r2SCAN+U gives Nb2MnLi2O5 (R3m) a magnetisation with spins free to turn of 0.00 T and a net moment per magnetic atom with spins free to turn of 0.00 μB.